DFT results

[r²SCAN] C4 Ta1 Ti3 (space group No. 221): plasma energy = 5.3 eV, root mean square Fermi speed = 0.72 ×10⁶ m/s, states of both spins at Fermi level = 0.21 per eV per atom, electron phonon coupling lambda = 0.38, transport electron phonon coupling = 0.46, phonon energy below which half of the transport coupling lies = 40 meV
[r²SCAN] Al1 Ga3 Rh4 Y2 (space group No. 115): interband ε2 (0.5 eV) = 69, interband ε2 (0.75 eV) = 46, interband ε2 (1 eV) = 37, interband ε2 (1.25 eV) = 30, interband ε2 (1.5 eV) = 26, interband ε2 (2 eV) = 15
[SOGGA] As1 S2 Sb2 (space group No. 12), Pb incorporated on the As sublattice, 1 in 6 (remark: doubtful: it includes the strain energy of another functional's geometry): substitution energy = 0.9 eV
[r²SCAN] Fe5 Ir1 Pt2 (space group No. 139): reflectance (450 nm) = 52 %, reflectance (550 nm) = 56 %, reflectance (633 nm) = 57 %, reflectance (650 nm) = 57 %
[r²SCAN] As1 Na1 Nb2 O8 (space group No. 14): bulk modulus = 72 GPa
[r2SCAN+SOC] C6H6AgBF4N4 (space group No. 7), holes: Seebeck coefficient at 900 K (doping 1e+18 per cm³) = 735 μV/K, Seebeck coefficient at 900 K (doping 1e+19 per cm³) = 536 μV/K, Seebeck coefficient at 900 K (doping 1e+20 per cm³) = 339 μV/K, Seebeck coefficient at 900 K (doping 1e+21 per cm³) = 150 μV/K
[r²SCAN] Sr8Ni7H24 (space group P-3m1): largest atomic moment = 0.69 μB, magnetisation = 0.00 T, size of the spin polarisation at Fermi level = 0.00 %
[r2SCAN+rVV10] C38H32Cl4Si2 (space group P-1): mean Bader charge (Si) = 2.96 e, mean Bader charge (Cl) = -0.25 e